Computed values

compound, symmetry, case, functional, remark, surface energy [J/m2], experimental value
VCoRuSi, P4/nmm, (113) surface, DFT (r2SCAN), -, 2.57, -
CaCr2O8Sr, No. 119, "(100) surface, 11.1 Å thick layer", DFT (r2SCAN), -, 0.34, -
AlAu, No. 193, "(0001) surface, 4.8 Å thick layer", r²SCAN+SOC, -, 1.01, -
Ta2Nb3Mo2, R-3m, (10-17) surface, DFT (r2SCAN), -, 2.60, -
Mo5W4Zr, No. 123, "(101) surface, 9.3 Å thick layer", hybrid DFT (HSE06), doubtful: it includes the strain energy of another functional's geometry, 3.62, -
TiO2(B), C2/m, (001) surface, r²SCAN+rVV10, -, 0.79, "TiO2 (rutile, P42/mnm): mean surface energy 2.2 J/m² (calorimetry)"
MgSnSr2, No. 225, "(110) surface, 17.0 Å thick layer", DFT (r2SCAN), -, 0.53, -
Ba3O9Sb2Sr, No. 2, (1-11) surface, DFT (r2SCAN), perhaps lowered by a distortion, 1.02, -
PdY, No. 63, "(110) surface, terminated by Y over Pd", DFT (r2SCAN), -, 1.37, -
CaZnSe2, Pmn21, (010) surface, r²SCAN+rVV10, -, 0.53, -
CoFe5, No. 65, (001) surface, DFT (r2SCAN), -, 2.63, -
NOP, No. 9, (20-1) surface, r²SCAN+rVV10, -, 1.62, -
Ga3LiMg3, No. 63, (132) surface, DFT (r2SCAN), -, 0.72, -
HfTi3O8, P2/c, (21-1) surface, r²SCAN+rVV10, -, 1.45, -
Cd2S3TeZn2, No. 160, "(11-20) surface, 6.1 Å thick layer", WC, doubtful: it includes the strain energy of another functional's geometry, 0.36, -
LiGaCr4O8, F-43m, (100) surface, r²SCAN+U, may be polar, 1.47, -
O3U, No. 15, (10-1) surface, DFT (r2SCAN), -, 0.44, -
AgCsI2, No. 15, (201) surface, DFT (r2SCAN), -, 0.11, -
Co2P, Fm-3m, "(110) surface, no spin", DFT (PBEsol), -, 2.43, -
Ag2Ga2Te3Se, C2, (110) surface, r²SCAN+rVV10, -, 0.42, -
Sc2Ni, Fd-3m, "(100) surface, no spin", r²SCAN+rVV10, -, 1.75, -
CaF2-type NiSi2, -, "(311) surface, spin-unpolarized", DFT (r2SCAN), -, 1.39, -
N2OSi2, No. 36, (010) surface, DFT (r2SCAN), -, 2.27, -
Ga2Pt3, No. 148, (0001) surface, DFT (PBEsol), -, 1.07, -